Simulation summary

Within HSE06, TaNb7 (space group P4/mmm) (on the lattice of TaW7) is found to have a min. optical phonon freq. at Γ (imag. as negative) of 107.7 cm-1.
Within PBEsol, NaCaLaH6 (space group P3) is found to have a min. optical phonon freq. at Γ (imag. as negative) of 33.30 cm-1, a one-third of the trace of the high-frequency dielectric tensor of 4.938, a zero-frequency electronic refractive index (directional average) of 2.222 and a birefringence n_∥ − n_⊥ relative to the optic axis of 0.031.
Within LDA, WV₄Ti (space group #216) is found to have a min. optical phonon freq. at Γ (imag. as negative) of 161.5 cm-1.
iron monoaluminide (FeAl) (space group #74) (pressure: 2 GPa) was studied in PET-OMat-S (machine-learned potential) (remark: doubtful: it relaxed to a cell whose proportions differ from the given one's by over 8%), where its min. optical phonon freq. at Γ (imag. as negative) equals 160.2 cm-1.
Within PET-OMAD-S (machine-learned potential), Al₂GaInSb₄ (space group #115) is found to have a min. optical phonon freq. at Γ (imag. as negative) of 42.18 cm-1.
Within r²SCAN+D3(BJ), Ta2Se (space group P4/nmm) is found to have a min. optical phonon freq. at Γ (imag. as negative) of 43.98 cm-1.
Within PBEsol, GaAlCu₆ (space group #187) is found to have a min. optical phonon freq. at Γ (imag. as negative) of 115.1 cm-1, a phonon contribution to the basal-plane electrical resistivity at 300 K of 5.364 micro-ohm cm, a c-axis electron-phonon resistivity at 300 K of 3.730 micro-ohm cm, an EPC constant λ of 0.271 and a mean free path l_e of conduction electrons at 300 K of 18.06 nm.
Within HSE06, Ga₂ZnAu₂ (space group #164) (constrained to the Pt₂ZnGa₂ lattice) is found to have a min. optical phonon freq. at Γ (imag. as negative) of 57.20 cm-1.
Within LDA+U, Li2TiN2 (space group P-3m1) (-1.2% uniaxial strain along [1-100]) is found to have a min. optical phonon freq. at Γ (imag. as negative) of 215.0 cm-1, a one-third of the trace of the high-frequency dielectric tensor of 8.569 and a zero-frequency electronic refractive index (directional average) of 2.927.
Within PBEsol, BaCu2SiSe2Te2 (space group C2) is found to have a min. optical phonon freq. at Γ (imag. as negative) of 37.10 cm-1.
ZnMgS₂ (space group #115) was studied in PBEsol, where its min. optical phonon freq. at Γ (imag. as negative) equals 95.95 cm-1, its isotropic average of the lattice thermal conductivity tensor at 300 K equals 16.25 W/m-K, its basal-plane (⊥ c) lattice thermal conductivity at T = 300 K equals 17.17 W/m-K, its κ_L along the c axis at 300 K equals 14.40 W/m-K and its lattice thermal conductivity (κ_xx + κ_yy + κ_zz)/3 at 300 K with one isotope per element equals 16.94 W/m-K.
arsenopyrite-type iridium dinitride (uniaxial strain ∥ [010]: +2.4%, transverse dimensions constant) was studied in r2SCAN, where its min. optical phonon freq. at Γ (imag. as negative) equals 171.3 cm-1.
Within PBEsol, Ni₁₀PtFe (space group #12) is found to have a min. optical phonon freq. at Γ (imag. as negative) of 115.2 cm-1.
Within LDA, NiSi2 (space group Fm-3m) (+2.4% biaxial strain in the (111) plane) is found to have a min. optical phonon freq. at Γ (imag. as negative) of 280.9 cm-1.
Within PBEsol, AgCuGa2 (space group I4/mmm) is found to have a min. optical phonon freq. at Γ (imag. as negative) of 77.31 cm-1.
Within PET-OMat-S (machine-learned potential), GaCdAgSe₃ (space group #8) is found to have a min. optical phonon freq. at Γ (imag. as negative) of 32.61 cm-1.
Within SevenNet-l3i5 (machine-learned potential), NiZnGaAl (space group F-43m) is found to have a min. optical phonon freq. at Γ (imag. as negative) of 105.0 cm-1.
Within PBEsol, Cu₄NiCa (space group #187) is found to have a min. optical phonon freq. at Γ (imag. as negative) of 113.6 cm-1, a phonon contribution to the basal-plane electrical resistivity at 300 K of 6.659 micro-ohm cm, a c-axis electron-phonon resistivity at 300 K of 6.585 micro-ohm cm, an EPC constant λ of 0.142 and a mean free path l_e of conduction electrons at 300 K of 21.66 nm.
Within PBEsol, Y₂La₃Mg (space group #123) (+0.75% axial strain in the [110] direction) is found to have a min. optical phonon freq. at Γ (imag. as negative) of 50.73 cm-1.
Mg₃CaH₄As₄ (space group #3) was studied in PBEsol+D3(BJ), where its min. optical phonon freq. at Γ (imag. as negative) equals 53.64 cm-1.
AgPtSr₆ (space group #38) was studied in r2SCAN, where its min. optical phonon freq. at Γ (imag. as negative) equals 29.08 cm-1.
Co₂ZrP₂ (space group #164) (+1% axial strain in the [11-20] direction) was studied in PBEsol, where its min. optical phonon freq. at Γ (imag. as negative) equals 170.6 cm-1.
Within PET-OMat-S (machine-learned potential), LuYO₃ (space group #155) is found to have a min. optical phonon freq. at Γ (imag. as negative) of 124.0 cm-1, an isotropic average of the lattice thermal conductivity tensor at 300 K of 8.627 W/m-K, a basal-plane (⊥ c) lattice thermal conductivity at T = 300 K of 8.707 W/m-K, a κ_L along the c axis at 300 K of 8.468 W/m-K and a lattice thermal conductivity (κ_xx + κ_yy + κ_zz)/3 at 300 K with one isotope per element of 8.629 W/m-K.
Within HSE06, niggliite (SnPt) (+1.5% biaxial strain in (0001), no Poisson relaxation) is found to have a min. optical phonon freq. at Γ (imag. as negative) of 68.62 cm-1.